{"compound": "HfZr2WC4", "space_group": "R-3m", "method": "DFT (r2SCAN)", "magnetic moment [μB/formula unit]": 0.00}
{"compound": "CaLa2ZrO6", "space_group": "Ibca", "method": "DFT (r2SCAN)", "magnetic moment [μB/formula unit]": 0.00}
{"compound": "K3LaIrO6", "space_group": "R-3c", "method": "DFT (r2SCAN)", "magnetic moment [μB/formula unit]": 0.00}
{"compound": "defect chalcopyrite Hg2GeSe4", "method": "hybrid DFT (HSE06)", "magnetic moment [μB/formula unit]": 0.00}
{"compound": "NaRh4SbAs2", "space_group": "P4/mmm", "method": "DFT (r2SCAN)", "magnetic moment [μB/formula unit]": 0.00}
{"compound": "Bi2MgO5", "space_group": "Pbca", "method": "DFT (r2SCAN)", "magnetic moment [μB/formula unit]": 0.00}
{"compound": "LuIrB4", "space_group": "Cmmm", "method": "DFT (r2SCAN)", "magnetic moment [μB/formula unit]": 0.00}
{"compound": "Cr6AlGa2C3", "space_group": "C2/m", "method": "DFT (r2SCAN)", "remark": "doubtful; another spin order may be lower", "magnetic moment [μB/formula unit]": 6.46}
{"compound": "Rb4CoAuC4", "space_group": "P-3m1", "method": "DFT-PBE", "magnetic moment [μB/formula unit]": 0.31}
{"compound": "KCd4P3", "space_group": "P4/mmm", "method": "DFT-PBE", "magnetic moment [μB/formula unit]": 0.00}
{"compound": "Cu3S4", "space_group": "P63/m", "method": "DFT (r2SCAN)", "magnetic moment [μB/formula unit]": 0.00}
{"compound": "CaSc3V2Mo2C8", "space_group": "P3m1", "method": "DFT-PBEsol", "magnetic moment [μB/formula unit]": 0.00}